Within PBEsol, K2Na2SnO4 [C2/m] is found to have an average electron effective mass of 0.34 m_e. TbDyAg2Te4 [Cmm2] was studied in r²SCAN+rVV10, where its average electron effective mass equals 0.50 m_e. Within r²SCAN+rVV10, Cs2MnSnS4 [Fddd] is found to have an average electron effective mass of 0.49 m_e. Ca3Ga3Si2SbO14 [P321] was studied in mBEEF, where its average electron effective mass equals 0.50 m_e.